Calculated properties

crystal & space group & functional & remark & result \\
\hline
Ta$_2$Cr$_2$Mn$_2$O$_9$ & #15 & PBE+U & another spin order may be lower & magnetic moment 18.0 μB per formula unit \\
MoAgCsS$_4$ & #3 & r2SCAN+rVV10 & - & magnetic moment 0.00 μB/formula unit \\